Simulation summary

formula, space group, case, measured, method, remark, result
CHfSiZr, "P4/mmm, No. 123", -, -, MS-B86bl, doubtful: it includes the strain energy of another functional's geometry, formation energy -0.38 eV per atom
GaInO₃, "R3c, No. 161", +0.75% isotropic strain within the (0001) plane, "unstrained GaInO3 (β-Ga2O3 type, C2/m): band gap 3.3 eV (approximate)", HSE06 hybrid DFT, -, computed band gap 3.33 eV
Cu2In2Se3S, C2, -, -, "derived from HSE06, and from the study of doping limits (r2SCAN, against HSE06's band edges)", -, span between the two doping limits 1.26 eV
Cd3ZnS3Te, R3m, -, -, r2SCAN+rVV10, -, computed smallest direct gap 1.193 eV
BiCl₃KNO₃, "P2₁/c, No. 14", -, -, r2SCAN meta-GGA, -, bulk over shear modulus 2.26; longitudinal sound speed 2.90 km/s; transverse sound speed 1.53 km/s; mean sound speed 1.71 km/s; Debye temperature 186 K; minimum lattice thermal conductivity 0.44 W/(m K)
C₁₆H₁₃BrOS, "Cc, No. 9", -, -, r2SCAN+rVV10, -, nearest neighbours (C–H) 1.08 Å; nearest neighbours (C–O) 1.23 Å; nearest neighbours (C–C) 1.35 Å; nearest neighbours (C–S) 1.75 Å; nearest neighbours (C–Br) 1.90 Å
Al₅CoNbRu₅, "I4̄m2, No. 119", -, -, SevenNet-l3i5 (machine-learned potential), -, bulk modulus 212 GPa
CuKNa₄O₂S, "P4/mmm, No. 123", -, -, HSE06 hybrid DFT, -, computed least direct gap 3.26 eV; computed band gap with spin-orbit coupling 3.06 eV